formula & symmetry & system & functional & remark & result & lab value \\
\hline
BiO$_{2}$ & C2/c & +3% (100) biaxial strain, out-of-plane dimension fixed & DFT (r2SCAN) & doubtful: two programs disagree under PBEsol & elastic strain energy 15.64 meV per atom & - \\
Ba$_{2}$LaMg & P4mm & - & DFT (r2SCAN) & - & ħω_p (intraband, unscreened) 1.74 eV; smallest principal Drude plasma energy ħω_p 0.99 eV; lowest plasmon energy 8.33 eV; −Re(ε)/Im(ε) at a wavelength of 633 nm 0.42; solar absorptance of an opaque sample 42 %; fraction of daylight transmitted by a 10-nm-thick film 38 % & - \\
Nb$_{9}$WO$_{25}$(001) & C2 & outermost layer O, subsurface NbO and O and, on the other side, outermost layer O, subsurface O & r2SCAN+U & - & surface energy γ̄ (mean of top and bottom surfaces) 1.16 J/m2; mean direction-averaged surface stress (tensile positive) 0.6 N/m & - \\
YbMnSi$_{2}$O$_{7}$ & C2 & - & r2SCAN+U & - & average Bader volume per Yb atom 12.4 Å^3; average Bader volume per Mn atom 8.2 Å^3; average Bader volume per Si atom 2.8 Å^3; average Bader volume per O atom 14.2 Å^3 & - \\
CaGa$_{2}$As$_{2}$ & R$\bar{3}$m & P incorporated on the As sublattice, growth conditions giving the lowest defect formation energy & r2SCAN with HSE06 band edges & - & E$_{f}$(q = 0, E$_{F}$ = E$_{VBM}$) 0.05 eV & - \\
Ti$_{2}$TcRu & Fm$\bar{3}$m & - & DFT (r2SCAN) & - & D$_{calc}$ 8.40 g/cm^3; energy relative to competing phases -2 meV per atom; E$_{coh}$ 6.18 eV/atom; Fermi-level density of states 0.66 per eV per atom & - \\
Ni2IrAu & P4/mmm & - & DFT (r2SCAN) & - & resistivity–mean free path product along the worst axis 17.1 ×10⁻¹⁶ Ω m² & - \\
Li$_{3}$VSiO$_{4}$(CO$_{3}$) & P2$_{1}$/m & - & r2SCAN+U shifted to the HSE06 gap & - & direct-transition absorption onset at α = 1 × 10⁴ cm⁻¹ 3.43 eV; computed optical absorption onset relative to E$_{g}$ 0.01 eV; direct-transition absorption onset at α = 10 × 10⁴ cm⁻¹ 5.57 eV; absorption coefficient at 589 nm from direct transitions 0.00 per μm; η$_{max}$ of an ideal 0.5 μm thick solar cell (direct transitions only) 0.6 % & - \\
Fr2U3S6 & C2/m & - & r2SCAN+rVV10 & - & U-projected spin moment magnitude from a calculation with spin-orbit coupling 2.22 μ_B; spin contribution to the total magnetic moment with SOC 7.65 μB per formula unit & - \\
Li$_{3}$MnO$_{2}$F$_{2}$ & Cmmm & - & r2SCAN+U & - & electron DOS effective mass 13 mₑ; N$_{c}$ at room temperature 1.2e+21 cm^-3; energy distance to the next-lowest conduction band with the same spin orientation 1.41 eV; hole effective mass 6.0 mₑ; m*$_{DOS}$,h 11 mₑ; 300 K effective density of valence-band states N$_{V}$ 9e+20 cm^-3 & - \\
Ba$_{2}$AlTaS$_{6}$ & R$\bar{3}$m & - & DFT (r2SCAN) & has imaginary modes; without LO-TO splitting & highest Γ-point phonon frequency 445 1/cm & - \\
Fe$_{2}$Co & Cmcm & - & r2SCAN+SOC & - & spin magnetization μ₀M 2.48 T & Fe2Co (phase not stated): saturation magnetisation = 2.43 T (298 K, saturation induction, approximate composition) \\
Fr3TeSe & P-6 & - & DFT (PBEsol) & - & V/N 48.1 Å³ per atom & - \\
RbKCaF$_{4}$ & I4mm & - & DFT (r2SCAN) & - & computed E$_{gap}$ 6.77 eV & - \\
Ti$_{2}$FeCoPt$_{2}$Al$_{2}$ & P$\bar{4}$m2 & - & DFT (r2SCAN) & - & C11 317 GPa; C12 87.1 GPa; C13 147 GPa; C33 253 GPa; C44 117 GPa; C66 55.8 GPa & - \\
In$_{2}$PBi & I$\bar{4}$2d & - & DFT (PBEsol) & - & K$_{0}$ 48 GPa & - \\
amorphous Tm0.7Sr0.3O1.35 on GaN & - & - & dielectric-dependent PBE0 & a learned potential made the glass; 4f levels left out & computed insulator band gap 5.290 eV & - \\
Sr$_{2}$ZnTaO$_{6}$ & P2$_{1}$/c & - & hybrid DFT (HSE06) & - & largest sphere-integrated O moment magnitude 0.16 μ_B; largest sphere-integrated Zn moment magnitude 0.12 μ_B & - \\
orthorhombic Ca$_{2}$Si & - & 300 K & DFT (r2SCAN) & - & cutoff frequency for 50% of the phonon heat transport in 100 nm grains 76 1/cm; cutoff frequency for 90% of the phonon heat transport in 100 nm grains 198 1/cm & - \\
C15H11NO4S & P-1 & - & r2SCAN+rVV10 & - & principal component of the electric field gradient at the nitrogen site -8.22 ×10²¹ V/m²; (V$_{xx}$ − V$_{yy}$)/V$_{zz}$ at the N site 0.47; absolute value of the nuclear quadrupole coupling constant of nitrogen 4.06 MHz; maximum nitrogen nuclear quadrupole resonance (NQR) frequency 3.53 MHz; principal component of the electric field gradient at the sulfur site 2.94 ×10²¹ V/m²; (V$_{xx}$ − V$_{yy}$)/V$_{zz}$ at the S site 0.40 & - \\
Bi2RuAlO6 & R-3 & +1.5% biaxial strain in the (0001) plane & MACE-MPA-0 (machine-learned potential) & - & elastic strain energy 4.738 meV per atom; average of the two in-plane principal stresses (tension taken as positive) 4.123 GPa & - \\
Mg$_{5}$ZnO$_{6}$ & C2/m & vacant O site, 8j position, fractional coordinates 0.25, 0.17, 0.25, at the defect's most favourable allowed chemical potentials & r2SCAN with HSE06 band edges & further charges may be stable & E$_{form}$ (E$_{F}$ at midgap) 2.80 eV & - \\
beta-ZrNI & - & - & HSE06+SOC & - & undoped a-axis Seebeck coefficient at 600 K 110 uV/K; undoped a-axis Seebeck coefficient at 900 K 46 uV/K; intrinsic c-axis thermopower at 600 K 788 uV/K; intrinsic c-axis thermopower at 900 K 529 uV/K & - \\
C$_{6}$H$_{12}$ & P2$_{1}$/c & - & rVV10 & doubtful & direction-averaged hole mass m$_{h}$ (harmonic mean) 2.358 mₑ & - \\